Computed values

Sr4MnO5 [Pmmm] | r²SCAN | largest atom-resolved magnetic moment 2.60 μ_B | Js 0.00 T | unsigned degree of spin polarisation at EF 0.0 % | energy of the lowest non-ferromagnetic order relative to the ferromagnetic state -10 meV per magnetic atom
CoNi3Pt4 [R-3m] | r²SCAN | largest atom-resolved magnetic moment 2.15 μ_B | Js 0.61 T | unsigned degree of spin polarisation at EF 41 % | energy of the lowest non-ferromagnetic order relative to the ferromagnetic state 104 meV per magnetic atom
FeAl3O6 [Pc] | r²SCAN+U | largest atom-resolved magnetic moment 3.90 μ_B | Js 0.00 T | energy of the lowest non-ferromagnetic order relative to the ferromagnetic state -106 meV per magnetic atom
MnPdF4 [Pmmm] | r²SCAN+U | largest atom-resolved magnetic moment 4.26 μ_B | Js 0.00 T | energy of the lowest non-ferromagnetic order relative to the ferromagnetic state -81 meV per magnetic atom
VClF2 [C2/c] | r²SCAN+U | largest atom-resolved magnetic moment 1.53 μ_B | Js 0.00 T | energy of the lowest non-ferromagnetic order relative to the ferromagnetic state -9 meV per magnetic atom
Cr2SeS2 [C2/c] | r²SCAN (remark: the magnetic order is undecided) | largest atom-resolved magnetic moment 2.74 μ_B | Js 0.19 T | energy of the lowest non-ferromagnetic order relative to the ferromagnetic state -6 meV per magnetic atom
TiNb2Ge [P4_2/mmc] | r²SCAN | largest atom-resolved magnetic moment 0.35 μ_B | Js 0.13 T | unsigned degree of spin polarisation at EF 6 % | energy of the lowest non-ferromagnetic order relative to the ferromagnetic state 5 meV per magnetic atom
scacchite (MnCl2) [R-3m] | r²SCAN+rVV10 | largest atom-resolved magnetic moment 4.43 μ_B | Js 0.00 T | energy of the lowest non-ferromagnetic order relative to the ferromagnetic state -4 meV per magnetic atom